Computed values

| Compound | Symmetry | Functional | Result |
|---|---|---|---|
| Nb$_{2}$VFe$_{3}$ | R$\bar{3}$m | r²SCAN | largest spin moment within a sphere 2.37 μB |
| Nb$_{2}$VTe$_{4}$ | C2/m | r²SCAN | largest spin moment within a sphere 2.31 μB |
| orthorhombic copper germanate | Pmma | r2SCAN+U+rVV10 | largest spin moment within a sphere 0.73 μB; best other order less best altermagnet -12 meV per magnetic atom |
| CuPd$_{3}$O$_{8}$ | C2/m | r2SCAN+rVV10 | largest spin moment within a sphere 0.42 μB |